With PET-OMat-S (machine-learned potential), we obtain for monoclinic Ni$_8$Ge$_3$Si$_5$ (Cm) a unit cell volume of 406.2 Å³ and a number of formula units Z of 2.
With DFT-r2SCAN, we obtain for Si5As2P2H8 (C2) a unit cell volume of 562.7 Å³ and a number of formula units Z of 2.
Calculations on tetragonal CaMoS$_2$Cl (I$\bar{4}$m2) with DFT (LDA) yield a unit cell volume of 227.6 Å³ and a number of formula units Z of 2.
With PET-OMat-S (machine-learned potential), we obtain for CoIr5Si3 (I-4m2) a unit cell volume of 264.1 Å³ and a number of formula units Z of 2.
With MS-B86bl, we obtain for rock-salt CdO a unit cell volume (8 atoms) of 108.3 Å³ and a volume per atom of 13.54 Å³.
With r2SCAN+rVV10, we obtain for Ca2YScTe4 (P2/m) a unit cell volume of 233.0 Å³, a number of formula units Z of 1 and a volume per atom of 29.12 Å³.
With r2SCAN+D3(BJ), we obtain for tetragonal Y$_2$TiNbGe$_2$ (P$\bar{4}$m2) a unit cell volume (Z = 1) of 124.2 Å³.
With DFT-r2SCAN, we obtain for orthorhombic La$_3$Pd$_4$Zn$_4$ (Immm) a unit cell volume (Z = 2) of 450.1 Å³.